According to r2SCAN, Co2TiB4(011) surface [Immm, #71] (Co-terminated, with B beneath) has a work function of 4.80 eV. According to r2SCAN, CoFe7(110) surface [Im-3m, #229] (terminated by 4 Fe, with Fe3Co beneath) has a work function of 4.88 eV. According to r2SCAN, Heusler GaVCo2(100) surface (terminated by half a layer of Co, with VGa beneath) has a work function of 4.14 eV. According to SOGGA, the (101) surface of CaMg5Y4 [P4/mmm] (11.1 Å film) has a work function of 3.11 eV. At the r2SCAN level, NiLaSi(110) surface [I41md, #109] (spin-unpolarized) shows a work function of 3.32 eV. According to r2SCAN, Ga6La(116) surface [I4/mmm, #139] has a work function of 4.05 eV. According to r2SCAN, AlTiRh2(213) surface [I4/mmm, #139] has a work function of 4.15 eV. At the r2SCAN level, a (100) film of Y2RhNiAl (about 8 Å thick (on the ordered crystal's own axes), with In for the outermost Al) shows a work function of 3.68 eV. According to MS0, AlAg2Pd2(110) surface [I4/mmm, #139] (4.1 Å thin film) has a work function of 4.54 eV. At the r2SCAN level, Zn12Er(101) surface [I4/mmm, #139] (terminated by half a layer of Zn, with ErZn4 beneath) shows a work function of 4.10 eV. According to PBEsol+SOC, Co3Si(100) surface [Pmmn, #59] (4.0 Å thin film) has a work function of 5.01 eV. According to HSE12s+SOC, a (100)-oriented film of Mo4Zr (roughly 7 Å in thickness, a {210} face of the cubic parent, outermost molybdenum substituted with chromium) has a work function of 4.29 eV. At the r2SCAN level, the (0001) surface of Ti3B5O [P-3m1] shows a work function of 6.09 eV. According to r2SCAN, Ti4GeN2(130) surface [Cmcm, #63] has a work function of 3.79 eV. According to r²SCAN+SOC, Mo2BC(001) surface [Cmcm, #63] (9.1 Å thin film) has a work function of 4.38 eV. At the r2SCAN level, IrRhVMg(101) surface [P4mm, #99] (Mg-terminated, with Ir beneath) shows a work function of 3.95 eV. According to r2SCAN, OsNbSi(013) surface [Pnma, #62] has a work function of 4.50 eV. At the optB88-vdW level, NiMn2Cr(110) surface [P4/mmm, #123] (4.1 Å thin film) (remark: doubtful) shows a work function of 4.52 eV. According to r2SCAN, Os4Lu3Si13(110) surface [Pm-3n, #223] has a work function of 4.30 eV. At the r2SCAN level, Al18W2Mg3(110) surface [Fd-3m, #227] (terminated by half a layer of Al, with half a layer of MgW, 2 Al, 2 Al, half a layer of Al and Mg2WAl4 beneath) shows a work function of 4.27 eV. According to SOGGA, the (010) surface of TiTaMo2 [Cmcm] (8.9 Å film) has a work function of 4.60 eV. According to r2SCAN, Nb3FeS6(0001) surface [P6322, #182] (terminated by 3 S, with 3 Nb beneath) has a work function of 6.15 eV. According to SOGGA, the (100) surface of SrAuP [Immm] (6.4 Å film) has a work function of 3.51 eV. At the r2SCAN level, Zn2Ni5As(100) surface [I4/mmm, #139] (7.2 Å thin film) shows a work function of 4.69 eV. According to PBEsol, Mn2TaHf(110) surface [P4/mmm, #123] (6.5 Å thin film) has a work function of 4.51 eV. According to r²SCAN+rVV10, Zr2HfGe2(111) surface [P4/mbm, #127] has a work function of 4.16 eV. According to LDA, the (101) surface of Nb2Si [I4/mcm] (5.9 Å film) has a work function of 4.08 eV. At the HSEsol level, Pd2B(010) surface [Pnnm, #58] (12.7 Å thin film) shows a work function of 4.58 eV. According to r2SCAN, the (100) surface of Zr3NbBi [C2/m] (10.9 Å film) has a work function of 3.55 eV. According to r2SCAN, Co2ScGe(110) surface [Fm-3m, #225] has a work function of 3.90 eV. According to r2SCAN, Co7Gd2B3(10-12) surface [P6/mmm, #191] has a work function of 3.65 eV. According to r2SCAN, Au4Ca3Sr3(001) surface [Amm2, #38] (Sr2Au2-terminated, with Au beneath) has a work function of 2.82 eV.